DFT results

[DFT-r2SCAN] (100) 4M-YSeF surface, terminated by F over Y: surface energy σ = 0.90 J/m^2